Task: estimate the r²SCAN result for CeBeH₅ (No. 44).
Answer: magnetic moment 1.02 μB/formula unit

Task: estimate the PBEsol result for Co4Ni5 (I4/mmm).
Answer: total magnetic moment per formula unit 9.58 μB

Task: estimate the r2SCAN+U result for ScMoO₂ (No. 15).
Answer: magnetic moment 0.00 μB per formula unit

Task: estimate the PBEsol result for VPt₃ (No. 221).
Answer: total spin moment 1.24 μB/formula unit

Q: What does LDA give for Sr3Y2Pd5 (P4/mmm)?
A: The magnetic moment is 0.00 μB per formula unit.

Task: estimate the r²SCAN result for Na₃(BH₄)₂ (No. 166).
Answer: total magnetic moment 0.00 μB/formula unit

Task: estimate the r²SCAN result for La12CuMg5Pt5TaO36 (P-1).
Answer: total magnetization 0.00 μB per formula unit

Task: estimate the r2SCAN+rVV10 result for KI₅O₁₃ (No. 5).
Answer: total magnetic moment per formula unit 0.00 μB

Task: estimate the r2SCAN+U+rVV10 result for TiSnO₂ (No. 10).
Answer: magnetic moment 0.00 μB per formula unit

Q: What does r²SCAN give for Ba₆Nb₃Mo₄O₂₁ (No. 148)?
A: The total spin moment is 0.00 μB per formula unit.

Q: What does r²SCAN give for ScFePt₂ (No. 123)?
A: The net moment per formula unit is 0.00 μB.

Q: What does r²SCAN give for K₄PbGe₃ (No. 218)?
A: The magnetic moment per formula unit is 0.00 μB.

Task: estimate the TASK result for DyV₂O₆ (No. 162) (remark: another spin order may be lower).
Answer: net magnetic moment 4.00 μB per formula unit

Task: estimate the r2SCAN+rVV10 result for RuN₃F₂ (No. 12).
Answer: magnetic moment 0.00 μB per formula unit

Q: What does r²SCAN give for Na₈Sr (No. 139)?
A: The net magnetic moment is 0.00 μB per formula unit.

Task: estimate the r2SCAN+rVV10 result for M-fergusonite LuNbO₄.
Answer: total spin moment 0.00 μB/formula unit

Task: estimate the PBE+U result for Sr4MoCr3O12 (P4/mmm) (remark: another spin order may be lower).
Answer: total spin moment 2.0 μB/formula unit

Q: What does r2SCAN+U give for Cu4CrTeBr6 (I-4m2)?
A: The net magnetic moment is 3.87 μB/formula unit.

Task: estimate the r²SCAN result for Cr₃Ge (No. 225) (remark: another spin order may be lower).
Answer: magnetic moment 2.00 μB/formula unit

Q: What does r2SCAN+U+rVV10 give for MoBrCl2 (Cmcm)?
A: The magnetic moment per formula unit is 0.00 μB.

Q: What does r2SCAN+U give for β-Mo₈O₂₃?
A: The net magnetic moment is 0.00 μB per formula unit.

Task: estimate the optPBE-vdW result for BaEuIr₂Ge₆ (No. 38) (remark: another spin order may be lower).
Answer: magnetic moment per formula unit 6.78 μB

Task: estimate the TASK result for UAsSe (No. 129).
Answer: total magnetic moment 2.53 μB/formula unit

Q: What does r2SCAN+rVV10 give for KClO₂ (No. 63)?
A: The magnetic moment per formula unit is 0.00 μB.